DFT results

crystal, symmetry, method, result, expt.
MAX-phase Hf2SnN, -, r²SCAN+rVV10, theoretical density 12.36 g/cc; formation energy with respect to competing phases 66 meV/atom; energy of cohesion 6.57 eV atom⁻¹; N(EF) 0.36 per eV per atom, -
CaPdBN, P4/nmm, r2SCAN, theoretical density 5.28 g/cc; formation energy with respect to competing phases 11 meV/atom; energy of cohesion 5.33 eV atom⁻¹; N(EF) 0.09 per eV per atom, -
AuIn2, Fmm2, r2SCAN, theoretical density 9.52 g/cc; energy of cohesion 2.91 eV atom⁻¹; N(EF) 0.361 per eV per atom, AuIn2 (Fm-3m): density 10.3 g/cm³
Nd4N2S3, Pnnm, PBE, theoretical density 5.70 g/cc; formation energy with respect to competing phases 13 meV/atom, -
LiMn2GaO6, R3, r²SCAN+U, theoretical density 5.06 g/cc, -
CsBaPS4, Pnma, r²SCAN+rVV10, theoretical density 3.59 g/cc; formation energy with respect to competing phases -41 meV/atom; energy of cohesion 4.15 eV atom⁻¹, -
Tl2CdF4, C2/m, r2SCAN, theoretical density 7.34 g/cc; energy of cohesion 3.37 eV atom⁻¹, -
Pt7In, Fm-3m, r2SCAN, theoretical density 19.54 g/cc; formation energy with respect to competing phases 1 meV/atom; energy of cohesion 5.49 eV atom⁻¹; N(EF) 1.21 per eV per atom, -
MoOCl, P21/m, r²SCAN+rVV10, theoretical density 4.76 g/cc; formation energy with respect to competing phases 209 meV/atom; energy of cohesion 4.86 eV atom⁻¹, -
Ba2Ag3Ge5, P-4m2, r2SCAN, theoretical density 6.90 g/cc; formation energy with respect to competing phases 51 meV/atom; energy of cohesion 3.54 eV atom⁻¹; N(EF) 0.33 per eV per atom, -
AcCmIn2Po4, I-4m2, r2SCAN, theoretical density 8.20 g/cc; formation energy with respect to competing phases 80 meV/atom; energy of cohesion 3.50 eV atom⁻¹, -
Li3Pt2Ag, P-3m1, r2SCAN, theoretical density 10.01 g/cc; energy of cohesion 3.61 eV atom⁻¹; N(EF) 0.285 per eV per atom, -
CaTa2S4, Pnnm, r2SCAN, theoretical density 6.35 g/cc; energy of cohesion 5.84 eV atom⁻¹, -
EuMn2Ge2, I4/mmm, r2SCAN, theoretical density 6.99 g/cc; formation energy with respect to competing phases -134 meV/atom; energy of cohesion 3.85 eV atom⁻¹, -
CrCoB8, P2/m, r2SCAN, theoretical density 4.51 g/cc; formation energy with respect to competing phases 33 meV/atom; energy of cohesion 5.93 eV atom⁻¹; N(EF) 0.14 per eV per atom, -
CaCu2As2, I4/mmm, r²SCAN+rVV10, theoretical density 5.99 g/cc; energy of cohesion 3.88 eV atom⁻¹; N(EF) 0.34 per eV per atom, -